DFT results

Compound  Symmetry  Functional  Computed single-spin-channel band gap [eV]
Tl2MgV3F12  C2/m  HSE06  6.79
BiMnSe3  P21/m  HSE06  1.37